Computed values

monoclinic Al₂HgSiO₆ (C2) by DFT-r2SCAN => conventional cell volume 433.6 Å³, number of formula units Z 4
trigonal MoBaSbO₆ (P312) by r²SCAN+D3(BJ)-ATM => conventional cell volume (9 atoms) 139.5 Å³, volume per atom 15.50 Å³
monoclinic K₅Br₄I (C2/m) by PET-MAD-S 1.6 (machine-learned potential) => conventional cell volume 754.0 Å³, number of formula units Z 2, volume per atom 37.70 Å³
tetragonal AlGaCdTe₄ (I-4) by r²SCAN+rVV10 => conventional cell volume (14 atoms) 446.2 Å³, volume per atom 31.87 Å³
fluorite-type NiSi₂ by GFN1-xTB (tight binding) => conventional cell volume (Z = 4) 179.7 Å³, volume per atom 14.97 Å³
orthorhombic LuHoS₃ (Cmcm) by r²SCAN+rVV10 => conventional cell volume 432.2 Å³, number of atoms in the cell 20, volume per atom 21.61 Å³
triclinic WCuO₄ by PET-OMat-S (machine-learned potential) => conventional cell volume 141.7 Å³, number of formula units Z 2, volume per atom 11.81 Å³
TiMo2 (Fmmm) by MACE-MPA-0 (machine-learned potential) => conventional cell volume 190.0 Å³, number of formula units Z 4